First-principles data

With r²SCAN, we obtain for the 3d core orbital of tin in δ-AuSn (#194) (reference: white tin, in space group 141) an electron binding energy with the Fermi level taken as zero of 485.21 eV, a XPS chemical shift of 0.31 eV, a core-level shift in the initial-state approximation of 0.21 eV and a final-state part of the XPS binding energy shift of 0.09 eV.